Computed values

BeRe2O8 [C2/m] by vdW-DF3-opt2 → ΔHf -1.85 eV atom⁻¹
Y4ScAs5 [I4/m] by DFT (r2SCAN) → ΔHf -1.75 eV atom⁻¹